With DFT (LDA), we obtain for Pt3Zr2SSe9 (Cm, monoclinic) a reciprocal of the direction-averaged inverse hole effective mass of 0.913 mₑ.